- Sr₈N₄S [F4̄3m, #216]: r²SCAN+rVV10 energy above hull 70 meV/atom, cohesive energy 3.84 eV/atom, density 3.68 g/cm³
- InRh₅Sc₂Si₂ [P4/mbm, #127]: DFT-r2SCAN electrons per atom (filled shells, Sc 3d) 1.7, band centre from the Fermi level (filled shells, Sc 3d) -2.80 eV, electrons per atom (filled shells, Rh 4d) 8.4, band centre from the Fermi level (filled shells, Rh 4d) -3.15 eV, electrons per atom (filled shells, In 5s) 1.1, band centre from the Fermi level (filled shells, In 5s) -6.68 eV
- Ti deposited on InAlP₂(110): r²SCAN with HSE06 band edges (remark: this method failed a lab check: a barrier's change between two contacts on one III–V crystal; this method failed a lab check: a barrier's change between two nitrides or other such compounds on Si or Ge) electron barrier 0.991 eV, hole barrier 1.24 eV
- ordered Ge₀.₅Si₀.₅ [C2/m, #12], at 300 K: DFT-r2SCAN median free path (heat carriers) 630 nm, median speed (heat carriers) 3.3 km/s, median lifetime (heat carriers) 150 ps
- ZrSc₂N₂ [Immm, #71]: DFT-r2SCAN resistivity at 300 K of a square wire 8 nm wide in r2SCAN, with any correction for spin-orbit coupling 28.5 μΩ cm, Drude lifetime of the electrons at 300 K in r2SCAN, with any correction for spin-orbit coupling 10.6 fs, phonon-limited resistivity at 77 K by Ziman's formula 2.05 μΩ cm, plasma energy in r2SCAN, with any correction for spin-orbit coupling 4.09 eV, rise of the phonon-limited resistivity with temperature at 300 K in r2SCAN, with any correction for spin-orbit coupling 0.447 % per K, ratio of the highest to the lowest resistivity by direction in r2SCAN, with any correction for spin-orbit coupling 3.77
- TlMgAcH [P4/nmm, #129]: DFT-r2SCAN field gradient Vzz (Ac) 8.00 ×10²¹ V/m², field gradient's asymmetry (Ac) 0.00, field gradient Vzz (Mg) -0.38 ×10²¹ V/m², field gradient's asymmetry (Mg) 0.00, quadrupole coupling size (Mg) 1.83 MHz, highest NQR line (Mg) 0.549 MHz
- Rh₂HoSi₂ [I4/mmm, #139], (103) facet, terminated by Rh over Si: DFT-r2SCAN surface energy 1.8 J/m2
- Mg2GeS4 [Pnma], (201) surface, ending in S (out of 3 S) over half a plane of Mg, MgS, 2 S (out of 3 S) and Ge: DFT-r2SCAN filled surface states above valence top 0.26 eV, tensile surface stress averaged over directions 0.4 N/m
- Na6TiCl8 [R-3m]: r²SCAN+U mean Bader charge (Na) 0.88 e, mean Bader charge (Ti) 1.53 e, mean Bader charge (Cl) -0.85 e
- CrAuSrTe₃ [P2₁/m, #11]: r²SCAN+rVV10 largest spin moment within a sphere 3.24 μB
- NiCoV₆ [Pm3̄, #200], (211) facet, no spin: DFT-r2SCAN work function 4.2 eV
- LaAlO₃(110) [Pm3̄m]/ZnS(110) [F4̄3m] junction: r²SCAN+rVV10 work of separation 1.38 J/m², shortest distance across 1.99 Å, interface dipole -1.49 eV